When cubic Li(110) on a tetragonal CuGaSe2(101) substrate is calculated with r2SCAN+rVV10, the shortest distance across is 2.40 Å and the interface dipole is -1.13 eV.